{"formula": "CsNa3Au", "sg": "R-3m", "xc": "r2SCAN+rVV10", "net moment [μB/atom]": 0.0}
{"formula": "Ta2FeCo", "sg": "Amm2", "xc": "DFT-r2SCAN", "net moment [μB/atom]": 0.0}
{"formula": "TaCo5", "sg": "Cmmm", "xc": "optB88-vdW", "net moment [μB/atom]": 0.8}
{"formula": "CoAg2Al2", "sg": "I4mm", "case": "(100) surface, 11.8 Å film", "xc": "DFT-r2SCAN", "net moment [μB/atom]": 0.2}
{"formula": "YbPdSb", "sg": "F-43m", "xc": "DFT-r2SCAN", "net moment [μB/atom]": 0.2}
{"formula": "HgGaTe2Cl", "sg": "Cm", "xc": "r2SCAN+rVV10", "net moment [μB/atom]": 0.0}
{"formula": "MoCrIr2", "sg": "Pmm2", "xc": "DFT-r2SCAN", "net moment [μB/atom]": 0.0}
{"formula": "SrMoF6", "sg": "C2/m", "xc": "BLYP", "net moment [μB/atom]": 0.2}
{"formula": "monoclinic Li2ZrO3", "sg": "C2/c", "xc": "r2SCAN0", "net moment [μB/atom]": 0.0}
{"formula": "C10H6Cl4CuI2N2", "sg": "C2/m", "xc": "r2SCAN+rVV10", "net moment [μB/atom]": 0.0}
{"formula": "CrNi2", "sg": "P6_3/mmc", "case": "constrained to the CrRh2 lattice", "xc": "DFT-PBEsol", "net moment [μB/atom]": 0.3}
{"formula": "MgCrN2", "sg": "Pna21", "xc": "DFT-r2SCAN", "net moment [μB/atom]": 0.5}